{"formula": "Al₁₄Ca₁₃", "sg": "No. 12", "xc": "DFT (r2SCAN)", "cell volume (Z = 2) [Å³]": 1394}
{"formula": "L12 Fe₃Ni", "xc": "DFT-PBEsol", "cell volume (4 atoms) [Å³]": 42.92}
{"formula": "Al₂C₂Sr", "sg": "No. 164", "xc": "DFT (r2SCAN)", "cell volume [Å³]": 70.60, "number of formula units Z": 1, "volume per atom [Å³]": 14.12}
{"formula": "NbO2", "sg": "I41/a", "xc": "DFT (r2SCAN)", "cell volume [Å³]": 562.0, "number of atoms in the cell": 48}
{"formula": "Ni₃PdSb₃", "sg": "No. 166", "xc": "DFT (r2SCAN)", "cell volume (hexagonal axes) [Å³]": 716.1, "number of atoms in the cell": 42, "volume per atom [Å³]": 17.05}
{"formula": "Li4ScNp3S8", "sg": "R-3m", "xc": "DFT (r2SCAN)", "cell volume (hexagonal axes) [Å³]": 996.0, "number of formula units Z": 3}
{"formula": "MgNiAl5", "sg": "P2/m", "xc": "DFT (r2SCAN)", "cell volume [Å³]": 1129, "number of formula units Z": 10}
{"formula": "NiPtZr₂", "sg": "No. 38", "xc": "DFT (r2SCAN)", "cell volume (Z = 2) [Å³]": 143.8, "volume per atom [Å³]": 17.98}